DFT results

- IrVO4 (No. 7): DFT-r2SCAN volume of the unit cell 122.0 Å³, number of formula units Z 2
- FeSi-type chromium monosilicide: vdW-DF2 volume of the unit cell 102.3 Å³, number of formula units Z 4
- YTa3O6 (No. 193): DFT-r2SCAN volume of the unit cell (20 atoms) 253.8 Å³
- Ag13Sb12O37 (No. 146): DFT-r2SCAN volume of the unit cell (hexagonal axes) 2507 Å³, number of formula units Z 3
- Pr3Co3Ga (No. 63): DFT-PBE volume of the unit cell 583.8 Å³, number of formula units Z 4, volume per atom 20.85 Å³
- Sc6In2CN (Fm-3m): AM05 volume of the unit cell 715.7 Å³, number of formula units Z 4, volume per atom 17.89 Å³
- zinc-blende ZnSe (F-43m): BLYP volume of the unit cell (8 atoms) 199.5 Å³
- Au3Bi3In2Sn (No. 156): PET-OMAD-S (machine-learned potential) volume of the unit cell 235.5 Å³, number of atoms in the cell 9
- Zr3Te (No. 223): SCAN+rVV10 volume of the unit cell 173.4 Å³, number of atoms in the cell 8, volume per atom 21.68 Å³
- Ni7Cd (Fm-3m): DFT-PBEsol volume of the unit cell 364.3 Å³, number of atoms in the cell 32, volume per atom 11.38 Å³
- BaSrGe (F-43m): PET-MAD-S 1.6 (machine-learned potential) volume of the unit cell (12 atoms) 478.3 Å³
- LuCuGa (No. 194): DFT-HSE06 volume of the unit cell 110.8 Å³, number of atoms in the cell 6, volume per atom 18.47 Å³
- Ba2TiPbO6 (No. 225): PBEsol+U volume of the unit cell 573.0 Å³, number of formula units Z 4
- CaBiSbO4 (No. 8): DFT (LDA) volume of the unit cell 219.8 Å³, number of atoms in the cell 14
- cubic lead scandium tantalate (No. 225): r²SCAN+rVV10 volume of the unit cell (Z = 4) 533.2 Å³, volume per atom 13.33 Å³
- MnCo2Ga3 (No. 123): DFT-r2SCAN volume of the unit cell 74.40 Å³, number of atoms in the cell 6, volume per atom 12.40 Å³
- BeGa2SiN4 (No. 33): DFT-r2SCAN volume of the unit cell (32 atoms) 312.3 Å³
- W3MoS6Se2 (No. 8): PBE+D3(BJ) volume of the unit cell 430.4 Å³, number of formula units Z 2, volume per atom 17.93 Å³
- bcc aluminum: DFT-r2SCAN volume of the unit cell 32.36 Å³, number of atoms in the cell 2, volume per atom 16.18 Å³
- alpha-tin (No. 227): MS2 volume of the unit cell 276.9 Å³, number of atoms in the cell 8
- SbAs (antimony arsenide) (No. 160): DFT-r2SCAN volume of the unit cell (hexagonal axes, 6 atoms) 160.0 Å³
- NaSrSb (F-43m): r²SCAN+D3(BJ) volume of the unit cell 437.1 Å³, number of formula units Z 4, volume per atom 36.42 Å³
- Be2Si2As3P (C2): GAM volume of the unit cell 300.3 Å³, number of formula units Z 2
- FeCoB2 (No. 44): DFT (LDA) volume of the unit cell 64.78 Å³, number of formula units Z 2